With r²SCAN+rVV10, we obtain for the europium chloride EuCl4 (#12) a cell volume V (Z = 4) of 641.2 Å³.

With PET-OMat-S (machine-learned potential), we obtain for NiCuIn4 (I422) a cell volume V of 231.7 Å³ and a number of atoms in the cell of 12.

With r2SCAN, we obtain for MgNb3Mn3Be5 (P3m1) a unit-cell volume (Z = 1) of 150.6 Å³.

Calculations on BiSb3Se2Te4 (#44) with r2SCAN yield a unit cell volume of 613.4 Å³ and a number of formula units Z of 2.

With PBEsol, we obtain for Pt2Ir2Sr4CN3 (#69) a cell volume V of 886.8 Å³ and a number of formula units Z of 4.

Calculations on the indium niobium oxide InNbO3 (#148) with HSEsol yield a unit-cell volume (hexagonal axes) of 515.4 Å³ and a number of formula units Z of 6.

Calculations on TiSi2O6 (#5) with r2SCAN yield a volume of the conventional unit cell of 256.5 Å³, a number of formula units Z of 2 and a volume per atom of 14.25 Å³.

With rev-vdW-DF2, we obtain for the iron aluminum oxide FeAl2O4 (#227) a unit cell volume of 545.4 Å³, a number of atoms in the cell of 56 and a volume per atom of 9.740 Å³.

With r2SCAN, we obtain for the lead iridium oxide PbIr2O6 (#162) a volume of the unit cell of 121.8 Å³ and a number of atoms in the cell of 9.

With HSE06, we obtain for the titanium zinc nitride Ti3ZnN (#194) a conventional cell volume of 135.7 Å³, a number of atoms in the cell of 10 and a volume per atom of 13.57 Å³.

Calculations on FeCoB (Ima2) with PBEsol yield a conventional cell volume of 102.5 Å³ and a number of formula units Z of 4.

Calculations on the dysprosium tantalum oxide DyTaO4 (#13) with PBEsol (remark: not the ground state; doubtful: the cells may be in different spin or electronic states, so their differences needn't come from the stated change) yield a unit-cell volume of 145.9 Å³ and a number of formula units Z of 2.

Calculations on the indium gallium aluminum antimonide In2Ga2AlSb5 (#160) with r2SCAN yield a cell volume V (hexagonal axes, 30 atoms) of 945.2 Å³.

Calculations on the barium palladium hydride BaPdH3 (#194) with r2SCAN yield a cell volume (10 atoms) of 144.3 Å³.

Calculations on NiAu2 (I4/mmm) with SCAN yield a unit cell volume of 88.53 Å³ and a number of atoms in the cell of 6.

Calculations on the Y-Co-In compound Y8CoIn3 (#186) with PBE yield a volume of the conventional unit cell of 659.8 Å³, a number of atoms in the cell of 24 and a volume per atom of 27.49 Å³.